First-principles data

When CdZnSeTe (space group R3m) is calculated with PBEsol, the wavenumber of the lowest-lying optical phonon at the Brillouin zone centre (negative if imaginary) is 35.00 1/cm, the mean linear expansion coefficient α at 300 K is 7.471 ppm/°C, the overall Grueneisen parameter (T = 300 K) is 0.756, the Cp (300 K) is 97.00 J/(mol K) and the entropy at 298.15 K is 171.04 J/(mol K).
In experiments on Sr (Fm-3m), the standard entropy is 54.4 J/(mol K) (298 K). We ran PET-OMAD-S (machine-learned potential) on hcp strontium (Sr) and found that its entropy at 298.15 K is 54.27 J/(mol K).